According to r2SCAN+rVV10, Tl4Ta3WO12 (thallium tantalum tungsten oxide) (R-3m, No. 166) has a unit cell volume (hexagonal axes, 60 atoms) of 894.6 Å³ and a volume per atom of 14.91 Å³.
At the GGA-PBE level, perovskite lanthanum indate shows a unit cell volume of 289.0 Å³ and a number of formula units Z of 4.
According to GGA-PBE, Zr2HfGeS8 (Pmm2, No. 25) has a unit cell volume (Z = 1) of 319.2 Å³ and a volume per atom of 26.60 Å³.
At the MACE-MPA-0+D3(BJ) (machine-learned potential) level, tetragonal silicon disulfide shows a unit cell volume of 257.7 Å³ and a number of formula units Z of 4.
At the HSE level, Ag4CaSb2 (silver calcium antimonide) (R-3m, No. 166) shows a unit cell volume (hexagonal axes) of 475.0 Å³ and a number of formula units Z of 3.
According to PET-OMat-S (machine-learned potential), GaIn3PSb3 (Pm, No. 6) has a unit cell volume of 258.6 Å³ and a number of formula units Z of 1.
At the PET-OMAD-S (machine-learned potential) level, the Ca-Cu-Ag compound Ca10CuAg (I4/mmm, No. 139) shows a unit cell volume (Z = 2) of 824.1 Å³.
According to r²SCAN, the Zr-Ta-Rh compound Zr2TaRh (Cmmm, No. 65) has a unit cell volume (8 atoms) of 151.4 Å³.
According to PET-MAD-S 1.6 (machine-learned potential), Pd3PtSiGe3 (Pm, No. 6) has a unit cell volume of 127.4 Å³ and a number of formula units Z of 1.
According to GGA-PBE, TaNbP2 (tantalum niobium phosphide) (P-6, No. 174) has a unit cell volume of 216.9 Å³, a number of formula units Z of 3 and a volume per atom of 18.07 Å³.
According to r2SCAN+rVV10, InGaTe2 (indium gallium telluride) (P-6m2, No. 187) has a unit cell volume of 265.9 Å³, a number of formula units Z of 2 and a volume per atom of 33.23 Å³.
At the rVV10 level, Nb2TiSnS8 (P-1) shows a unit cell volume of 257.0 Å³ and a number of atoms in the cell of 12.
At the optB88-vdW level, zinc-blende Si0.5Ge0.5 (F-43m, No. 216) shows a unit cell volume of 177.4 Å³ and a number of atoms in the cell of 8.
According to r2SCAN+U, Mn2PaO6 (manganese protactinium oxide) (I4/mmm, No. 139) has a unit cell volume (18 atoms) of 192.8 Å³.
According to r2SCAN+rVV10, the Mg-Au-Bi compound Mg10AuBi4 (I4/m, No. 87) has a unit cell volume of 800.4 Å³ and a number of formula units Z of 2.
According to GGA-PBEsol, CaCuSb2 (P4/nmm) has a unit cell volume of 183.5 Å³ and a number of atoms in the cell of 8.
At the GGA-PBEsol level, Au2AgSb2Sn (P-4m2, No. 115) shows a unit cell volume (6 atoms) of 142.4 Å³.
According to r2SCAN+rVV10, PbMg3Cl8 (lead magnesium chloride) (R-3m, No. 166) has a unit cell volume (hexagonal axes, Z = 3) of 882.7 Å³.
At the rVV10 level, Cr2N (dichromium nitride) (P-31m, No. 162) shows a unit cell volume of 89.91 Å³ and a number of atoms in the cell of 9.
According to r2SCAN+U, MnFeO2(OH)2 (Fdd2) has a unit cell volume (64 atoms) of 533.8 Å³.
According to r2SCAN+SOC, VPt4Si5 (P3m1) has a unit cell volume (Z = 1) of 160.5 Å³.
At the GGA-PBEsol level, Sc2Ga2AlN5 (R-3m) shows a unit cell volume (hexagonal axes) of 297.5 Å³ and a number of atoms in the cell of 30.
According to BLYP, Bi4Si3O12 (I-43d) has a unit cell volume (Z = 4) of 1195 Å³.
At the GGA-PBEsol level, In8NAs4Sb3 (P3m1, No. 156) shows a unit cell volume of 461.0 Å³ and a number of atoms in the cell of 16.
At the PBEsol+D3 level, Li2GeSe3 (Imm2, No. 44) shows a unit cell volume of 274.5 Å³ and a number of formula units Z of 2.
At the PET-OMAD-S (machine-learned potential) level, Pb2SnCGe2 (I-4m2, No. 119) shows a unit cell volume of 310.1 Å³ and a number of formula units Z of 2.
According to MACE-MPA-0 (machine-learned potential), Sr4In2P (strontium indium phosphide) (I41/amd, No. 141) has a unit cell volume (Z = 4) of 1059 Å³.
At the r²SCAN level, Ti3V2MoB12 (titanium vanadium molybdenum boride) (P6/mmm, No. 191) shows a unit cell volume (Z = 1) of 149.2 Å³ and a volume per atom of 8.290 Å³.
At the PET-OMat-S (machine-learned potential) level, the Ti-Zr-Mo-Ir compound TiZrMoIr (F-43m, No. 216) shows a unit cell volume of 266.4 Å³ and a number of formula units Z of 4.
At the r2SCAN+U level, WMo2O6 (tungsten molybdenum oxide) (P42/mnm, No. 136) shows a unit cell volume of 213.7 Å³ and a number of atoms in the cell of 18.
At the HSE level, the Ta-Zr-Mn compound TaZrMn4 (F-43m, No. 216) (remark: doubtful) shows a unit cell volume (Z = 4) of 410.4 Å³.
At the r²SCAN level, LaNdZr2O7 (lanthanum neodymium zirconium oxide) (Imma, No. 74) shows a unit cell volume (Z = 4) of 623.0 Å³.